First-principles data

zinc-blende AlP (F-43m), interstitial O | the study of a defect (r²SCAN, against HSE06's band edges) | defect formation energy for a midgap Fermi level, minimized over the allowed atomic chemical potentials: 2.47 eV | interstitial E_f at EF = Eg/2 (elemental chemical potential): -2.05 eV